- monoclinic PdAg6Au2 (No. 12): r²SCAN electric field gradient (EFG) Vzz at palladium nuclei -0.62 ×10²¹ V/m², magnitude of the Pd quadrupole coupling constant 9.92 MHz, frequency of the uppermost Pd NQR line 2.97 MHz
- 1L α-In2Se3 (tetrahedral In down)/Td-WTe2 interface: r2SCAN+rVV10 with HSE06 band edges (remark: this method failed a lab check: a barrier's change between two contacts, against spectra) Schottky barrier height for electrons 0.80 eV, Schottky barrier height for holes 0.738 eV
- cubic AsTe(111) slab (No. 225), outermost layer half a plane of Te, subsurface As: r2SCAN+rVV10 outward relaxation of surface Te atoms relative to the slab center -0.27 Å
- monoclinic Pt3S2Se2Te2 (No. 8), neutral Te vacancy (site 2 of 2), 36 atoms per supercell, pure elements as reference: r2SCAN+rVV10 (remark: doubtful: it includes the strain energy of another functional's geometry) ΔEf 2.0 eV
- monoclinic FeAuO3 (No. 12): r2SCAN+U shifted to the HSE06 gap refractive index n (λ → ∞) 2.52, electronic contribution to the dielectric constant 6.33, index of refraction at 589 nm 2.75, long-wavelength refractive-index anisotropy 0.473, optical anisotropy Δn (589 nm) 0.633, direct optical absorption onset E_onset at 1 μm⁻¹ 2.41 eV
- tetragonal Mg2MnPd6 (No. 136): r²SCAN net spin moment 0.5 μ_B/atom
- Y4AgGa (P4/mmm): SCAN+rVV10 electronic density of states near the Fermi level (within about 0.2 eV) 1.238 states/eV per atom
- monoclinic LiAg2NpCl8 (No. 10): r2SCAN+rVV10 saturation magnetisation μ_0M_s 0.079 T, degree of spin polarisation at the Fermi energy 100 %
- orthorhombic CrNi5Rh6 (No. 65): r2SCAN + spin-orbit coupling magnetocrystalline anisotropy coefficient 2.03 MJ/m³, magnetocrystalline anisotropy energy 0.32 meV per magnetic atom, magnetocrystalline anisotropy field μ₀H_A 11 T, hardness parameter κ 3.33, theoretical (BH)_max 46 kJ/m³, spin-only saturation magnetization μ₀M_s 0.48 T
- trigonal BaCa2MgSi2O8 (No. 164), mobile electrons: HSE06 + spin-orbit coupling Seebeck coefficient at 900 K and a carrier concentration of 1e+18 cm⁻³ -534 uV/K, Seebeck coefficient at 900 K and a carrier concentration of 1e+19 cm⁻³ -338 uV/K, Seebeck coefficient at 900 K and a carrier concentration of 1e+20 cm⁻³ -161 uV/K
- monoclinic PdReCl6 (No. 12): r2SCAN+rVV10 electron m* (∥ c) 0.79 m_e, electron mass parallel to the b-axis 8.8 m_e
- monoclinic La3Pd2Ge4 (No. 12), -0.5% axial strain in the [010] direction: GGA-PBEsol mean atomic volume 22 Å³/atom